| Formula | Symmetry | Theory | Remark | Result |
|---|---|---|---|---|
| HfSeTe | I2_12_12_1, orthorhombic | HSE06 | - | unit cell volume (12 atoms) 461.8 Å³ |
| ScRhCu2 | I4/mmm, tetragonal | PET-OMAD-S (machine-learned potential) | - | unit cell volume (Z = 2) 109.7 Å³; volume per atom 13.72 Å³ |
| TaRh3 | R-3m | PBEsol | - | unit cell volume (hexagonal axes, Z = 3) 170.6 Å³ |
| Al2GeO5 | Imm2, orthorhombic | r2SCAN | - | unit cell volume 155.7 Å³; number of atoms in the cell 16; volume per atom 9.730 Å³ |
| germanium oxide | I4_1/amd, tetragonal | r2SCAN | - | cell volume (12 atoms) 124.6 Å³; volume per atom 10.39 Å³ |
| VCrIr3Mn3 | P-6m2, hexagonal | HSE06 | doubtful: a missing or small moment may come from starting with too little spin, or none | conventional cell volume 97.65 Å³; number of formula units Z 1 |
| SnGe | F-43m | LDA | - | unit cell volume 217.9 Å³; number of formula units Z 4; volume per atom 27.24 Å³ |
| hexagonal zirconium(II) oxide | P-62m, hexagonal | SevenNet-0 (machine-learned potential) | - | cell volume (Z = 3) 76.34 Å³; volume per atom 12.72 Å³ |
| Mn2P3O10 | P2_1/m, monoclinic | r2SCAN+U | - | unit cell volume 356.1 Å³; number of formula units Z 2 |
| Pb3ZrTi2O9 | P4mm, tetragonal | PBEsol | - | conventional cell volume 196.6 Å³; number of atoms in the cell 15 |
| Sr2Cu2Ag | Immm | PBEsol | - | unit cell volume 230.6 Å³; number of atoms in the cell 10; volume per atom 23.06 Å³ |
| TiVSi4 | Amm2, orthorhombic | PBE | - | volume of the unit cell (12 atoms) 165.3 Å³; volume per atom 13.77 Å³ |